Q: What does r2SCAN shifted to the HSE06 gap give for Mg3MoO6 (R3)?
A: The n(E ⊥ c) at 589 nm is 2.21 and the index of refraction for c-polarized light (589 nm) is 2.18.

Q: What does r2SCAN give for Mn in dilute solid solution in florenskyite (TiFeP) (remark: it replaces Fe; with a chemical potential of -0.33 eV for the replaced atom)?
A: The solution energy E_sol (elemental solute reference) is -0.58 eV.

Task: estimate the r2SCAN result for TlBaLaSi3O9 (P-1).
Answer: electronic part of the relative permittivity (εel) 3.25, lowest zone-center optical phonon frequency 28 cm-1 and highest zone-centre vibrational frequency including the LO shift 1070 cm-1

Q: What does r2SCAN give for Sr₃AlTi₂O₉ (No. 164)?
A: The resistivity × MFP, worst axis is 38.3 ×10⁻¹⁶ Ω m² and the current spin polarization is -91 %.

Q: What does r2SCAN with HSE06 band edges give for crystalline Hf₃ZrC₄ on an a-Al₂O₃ substrate, interfacial oxygen 2 nm⁻² (remark: a learned potential made the glass; doubtful)?
A: The p-type SBH is 3.078 eV.

Task: estimate the r2SCAN result for Zr₄SnC₂Te (No. 187).
Answer: plasma energy ħω_p 4.00 eV, root-mean-square Fermi velocity 5.86 ×10⁵ m/s, ρ·λ 18.7 ×10⁻¹⁶ Ω m², lowest plasma frequency ωp 2.01 eV, maximum plasma energy ħω_p 4.68 eV and resistivity–mean free path product along the best axis 13.7 ×10⁻¹⁶ Ω m²

Q: What does DD-RSH-CAM give for Li on Zn's site in Zn2TeSe (R3m) (site 3a at 0 0 0.49)?
A: The transition level ε(0/-1) measured from the VBM is 0.06 eV and the transition level ε(0/-1) measured down from the CBM is 1.94 eV.

Task: estimate the vdW-DF-C09 result for TaNbPd₃ (No. 99).
Answer: average DOS within approximately ±0.2 eV of the Fermi level 0.723 states/eV per atom

Q: What does PBEsol give for PbMg₄SeTe₄ (No. 139) (external pressure of 2 GPa) (remark: doubtful)?
A: The static relative permittivity is 28.8.

Q: What does DD-r2SCANH give for 2H-SiC (P63mc)?
A: The Eg^dir − Eg (DD-r2SCANH) is 1.92 eV.

Task: estimate the HSE06 result for Sr₄GeTe₅ (No. 79).
Answer: electronic part of the relative permittivity (εel) 6.61, refractive index (RI) 2.57, optical anisotropy Δn 0.131, below-gap reflectance 0.194 and clamped-ion polarisability 55.2 Å³ per formula unit

Q: What does PBEsol give for NaZrPO₅ (No. 15)?
A: The min. optical phonon freq. at Γ (imag. as negative) is 12.10 cm-1, the average high-frequency dielectric constant is 3.404 and the mean long-wavelength refractive index is 1.845.

Q: What does PET-OMat-S (machine-learned potential) give for PbCdSn₂Se₄ (No. 12) (+3% (010) biaxial strain)?
A: The min. optical phonon freq. at Γ (imag. as negative) is -57.89 cm-1.

Task: estimate the r2SCAN result for Zr₂CBi (No. 160).
Answer: volume-normalised absorption cross-section of a small spherical particle in water over 400–700 nm 16 μm²/μm³ and volume-normalised absorption cross-section of a small spherical particle in water over 700–1350 nm 6.6 μm²/μm³

Q: What does r2SCAN+rVV10 give for Ag(O₂)F (No. 63)?
A: The ΔHf is -0.55 eV per atom.

Task: estimate the r2SCAN result for the (110) surface plane of chalcopyrite AgAlS₂ (No. 122) (S termination above AgAl, from the bulk band edges).
Answer: surface electron affinity 3.88 eV

Q: What does r2SCAN give for BaMnFeAs₂ (No. 119)?
A: The magnitude of CQ(Mn) is 27.8 MHz, the highest NQR transition frequency for Mn is 8.35 MHz, the Vzz(Fe) is 7.97 ×10²¹ V/m², the asymmetry parameter of the electric field gradient at Fe is 0.28, the Vzz(As) is 5.19 ×10²¹ V/m² and the asymmetry parameter of the electric field gradient at As is 0.81.

Task: estimate the HSE06 result for RaFe2P2 (I4/mmm).
Answer: calculated band-gap energy 0.11 eV

Q: What does r2SCAN give for YSc₂S₃ (No. 71)?
A: The resistivity × MFP, worst axis is 12.5 ×10⁻¹⁶ Ω m².

Q: What does r2SCAN+U+rVV10 give for K₂CoCl₄ (No. 14)?
A: The C44 is 8.6 GPa, the C55 is 9.4 GPa, the C66 is 8.0 GPa, the C15 is 2.4 GPa, the C25 is 0.1 GPa and the C35 is -2.2 GPa.

Q: What does r2SCAN+rVV10 give for a RbF(100) [Fm3̄m]/Ge(100) [Fd3̄m] junction?
A: The work of separation (WoS) is 0.516 J m-2, the shortest interatomic distance across the interface is 2.38 Å and the interface dipole Δ is -3.13 eV.

Q: What does r2SCAN give for Pb₃Cd₃(BO₃)₄ (No. 176)?
A: The average electron effective mass is 1.30 mₑ.

Task: estimate the TM result for Y₂MnS₄ (No. 36) (opposite spins on successive (001) layers) (remark: doubtful: it includes the strain energy of another functional's geometry).
Answer: energy relative to the FM-initialized state -3.24 meV per Mn atom

Task: estimate the r2SCAN+rVV10 result for amorphous Ta₂O₅-BaO-La₂O₃-SiO₂ (30.8 mol% BaO, 15.4 mol% SiO₂ and 7.7 mol% La₂O₃, balance Ta₂O₅) (remark: a learned potential made the glass).
Answer: average Born effective charge of Ba 2.89 e, average Born effective charge of La 4.32 e, average Born effective charge of O -2.26 e, average Born effective charge of Si 3.53 e and average Born effective charge of Ta 5.46 e